Computed values

RbNaMg2As2 [P4mm, no. 99]
functional: r2SCAN+D4
minimum optical phonon frequency ω_min at the Γ point (imaginary modes negative): 77.06 cm⁻¹
direction-averaged optical dielectric constant: 6.290
long-wavelength index of refraction (isotropic average): 2.508

VS2IBr [P-1, no. 2], lattice parameters set to NbS2IBr values
functional: MACE-MPA-0+D3(BJ) (machine-learned potential)
minimum optical phonon frequency ω_min at the Γ point (imaginary modes negative): 50.85 cm⁻¹

zinc-blende BeS [F-43m], +1% biaxial strain in the (110) plane
functional: sX-LDA
minimum optical phonon frequency ω_min at the Γ point (imaginary modes negative): 574.2 cm⁻¹

TiSnPtS6 [R3, no. 146], at 6 gigapascals
functional: PET-MAD-S 1.6+D3(BJ) (machine-learned potential)
minimum optical phonon frequency ω_min at the Γ point (imaginary modes negative): 72.02 cm⁻¹

Ga3AlAs3Sb [R3m, no. 160]
functional: PET-OMat-S+D3(BJ) (machine-learned potential)
minimum optical phonon frequency ω_min at the Γ point (imaginary modes negative): 40.00 cm⁻¹

AgCuBi [I4mm, no. 107]
functional: r2SCAN
remark: doubtful: differences from other cells or methods may come from unequal k-meshes, smearings or other settings
minimum optical phonon frequency ω_min at the Γ point (imaginary modes negative): 32.06 cm⁻¹

CaSn2N2 [R-3m, no. 166]
functional: rev-vdW-DF2
minimum optical phonon frequency ω_min at the Γ point (imaginary modes negative): 63.02 cm⁻¹

TaRu5Si4 [P4/mmm, no. 123]
functional: SevenNet-0 (machine-learned potential)
minimum optical phonon frequency ω_min at the Γ point (imaginary modes negative): 47.65 cm⁻¹

Te4Sb3AsCl4 [Cm, no. 8], biaxially strained by -3% in the (001) plane
functional: LDA
minimum optical phonon frequency ω_min at the Γ point (imaginary modes negative): 41.21 cm⁻¹

potassium tantalate [R-3, no. 148]
functional: r2SCAN
remark: doubtful
minimum optical phonon frequency ω_min at the Γ point (imaginary modes negative): 97.35 cm⁻¹

CsRbLi4BiSb [Pmm2, no. 25], at 8 gigapascals
functional: r2SCAN
minimum optical phonon frequency ω_min at the Γ point (imaginary modes negative): 52.56 cm⁻¹

CaLu2Ru [P4/mmm, no. 123]
functional: HSE06
minimum optical phonon frequency ω_min at the Γ point (imaginary modes negative): 67.53 cm⁻¹